Calculated properties

compound & symmetry & system & theory & result \\
\hline
ordered GaTe$_{0.5}$S$_{0.5}$ & P6$_3$mc, no. 186 & P = 1 GPa & PET-OMat-S+D3(BJ) (machine-learned potential) & atomic volume 24.9 Å3/atom \\
Y$_4$TiSi$_2$O$_9$F$_6$ & Cmcm, no. 63 & neutral missing O atom, O-rich environment, lattice site 16h, frac. coords 0.09 0.13 0.56 & r2SCAN meta-GGA & formation energy 6.26 eV \\